r2SCAN+rVV10 with HSE06 band edges gives a missing Te atom (VTe) in monoclinic GaTe (site 4i at 0.34 0 0.32) an emission width at 300 K (electron capture at charge 0) of 0.27 eV.